First-principles data

monoclinic TiV₃O₉ (space group P2₁) by r²SCAN+U → E_form -2.54 eV atom⁻¹